Calculated properties

We ran PET-MAD-S 1.6 (machine-learned potential) on monoclinic Ge₅SSe₄ (C2/m, No. 12) and found that its volume of the conventional unit cell is 438.3 Å³, its number of formula units Z is 2 and its volume per atom is 21.92 Å³.
We ran DFT-HSE06 on hexagonal CaB₂C₆ (P6/mmm, No. 191) and found that its volume of the conventional unit cell (Z = 1) is 103.2 Å³.